Calculated properties

Compound & Symmetry & System & Method & Atomic volume [Å^3/atom] \\
\hline
monoclinic Pd$_4$Ag$_5$ & C2/m, no. 12 & biaxially strained by -0.75% in the (001) plane & PET-MAD-S 1.6 (machine-learned potential) & 16.1 \\
hexagonal Mn$_5$Co & P$\bar{6}$2m, no. 189 & - & MACE-MPA-0 (machine-learned potential) & 10.7 \\
orthorhombic SrAg$_2$ZnAl & Imm2, no. 44 & - & DFT-r2SCAN & 21.9 \\
hexagonal KNbTe$_2$ & P6$_3$/mmc, no. 194 & - & PET-OMat-S+D3(BJ) (machine-learned potential) & 27.5 \\